DFT results

| Formula | Symmetry | Theory | Remark | Result |
|---|---|---|---|---|
| V3C | Cmcm | HSE06 hybrid DFT | - | unit cell volume 168.4 Å³; number of formula units Z 4 |
| SrPtP | P-6m2 | DFT (PBEsol) | - | unit cell volume (Z = 1) 64.62 Å³; volume per atom 21.54 Å³ |
| Al3In3Sb2As4 | P3m1, No. 156 | HSE06 hybrid DFT | - | unit cell volume (12 atoms) 333.2 Å³ |
| Al2NiCo | Pmc21, No. 26 | EAM (force field) | doubtful: it relaxed to a cell whose proportions differ from the given one's by over 8% | unit cell volume (Z = 2) 93.05 Å³ |
| TiZrCa2O6 | P4mm, No. 99 | DFT (PBE) | - | unit cell volume 137.1 Å³; number of formula units Z 1 |
| bcc W | - | EAM (force field) | - | unit cell volume 31.70 Å³; number of atoms in the cell 2 |
| GaAl3P4 | P63mc | r2SCANh | - | unit cell volume (16 atoms) 327.0 Å³ |
| InBN | Pca21, No. 29 | r2SCAN+rVV10 | - | unit cell volume (Z = 4) 205.3 Å³; volume per atom 17.11 Å³ |
| In2SnGeTe4 | P1 | MACE-MPA-0 (machine-learned potential) | - | unit cell volume 731.2 Å³; number of formula units Z 3 |
| ordered ZnSe0.5Te0.5 | P3m1, No. 156 | WC | - | unit cell volume (4 atoms) 100.7 Å³; volume per atom 25.16 Å³ |
| zinc-blende SnGe | - | DFT (PBE) | - | unit cell volume 239.0 Å³; number of formula units Z 4; volume per atom 29.87 Å³ |
| Hf2IrN2 | I4/mmm | r2SCAN meta-GGA | - | unit cell volume 123.3 Å³; number of formula units Z 2 |
| CaCd3Si | P4/nmm | DFT (PBEsol) | - | unit cell volume 223.7 Å³; number of atoms in the cell 10 |
| In3HgAu2Y3 | P-62m, No. 189 | r2SCAN meta-GGA | - | unit cell volume (Z = 1) 211.0 Å³; volume per atom 23.45 Å³ |
| arsenopyrite-type RhSb2 | - | DFT (PBE) | - | unit cell volume 271.0 Å³; number of formula units Z 4 |
| Co2YGe2 | I4/mmm, No. 139 | HSE06 hybrid DFT | - | unit cell volume 153.8 Å³; number of formula units Z 2 |
| Fe11Si5 | Pm-3m, No. 221 | DFT (PBEsol) | - | unit cell volume (Z = 1) 166.5 Å³ |
| GaZnAgSe3 | Cm, No. 8 | r2SCAN meta-GGA | - | unit cell volume (Z = 2) 290.1 Å³ |
| C14H10In2Cl4O4 | P-1, No. 2 | rVV10 | doubtful: it relaxed to a cell whose proportions differ from the given one's by over 8% | unit cell volume (Z = 1) 439.1 Å³ |
| Cu | Fm-3m, No. 225 | DFT (PBEsol) | - | unit cell volume 45.29 Å³; number of atoms in the cell 4; volume per atom 11.32 Å³ |
| SnAl2CdO6 | P-3m1, No. 164 | SevenNet-0+D3(BJ) (machine-learned potential) | - | unit cell volume 116.5 Å³; number of formula units Z 1; volume per atom 11.65 Å³ |
| W3MoSSe7 | P3m1, No. 156 | GFN1-xTB (tight binding) | doubtful: it relaxed to a cell whose proportions differ from the given one's by over 8% | unit cell volume 224.8 Å³; number of atoms in the cell 12; volume per atom 18.73 Å³ |
| Au2TaMg | Pmmm, No. 47 | DFT-LDA | - | unit cell volume (Z = 1) 66.75 Å³ |
| Al2WTi3 | P4/mmm, No. 123 | optB86b-vdW | - | unit cell volume (6 atoms) 95.98 Å³; volume per atom 16.00 Å³ |
| NaBiF6 | Fm-3m | r2SCAN meta-GGA | doubtful | unit cell volume 616.0 Å³; number of atoms in the cell 32 |
| PbSb2O6 | P-31m | HSE06 hybrid DFT | - | unit cell volume 133.0 Å³; number of formula units Z 1 |
| NiPtAl4 | P2/m, No. 10 | r2SCAN meta-GGA | - | unit cell volume 84.45 Å³; number of formula units Z 1 |
| CuNi6Ir | P4/mmm, No. 123 | r2SCAN meta-GGA | - | unit cell volume (8 atoms) 89.43 Å³ |
| SbInSe2Te | R3m | PBE+D3(BJ) | - | unit cell volume (hexagonal axes) 412.6 Å³; number of formula units Z 3 |
| Zn2Cd2MgTe5 | R3m, No. 160 | DFT (PBEsol) | - | unit cell volume (hexagonal axes) 943.0 Å³; number of formula units Z 3 |
| CoAl4 | Cmmm, No. 65 | PET-OMat-S (machine-learned potential) | - | unit cell volume (10 atoms) 150.1 Å³; volume per atom 15.01 Å³ |
| Hf2H4SeS3 | Cm | rVV10 | - | unit cell volume 391.7 Å³; number of atoms in the cell 20 |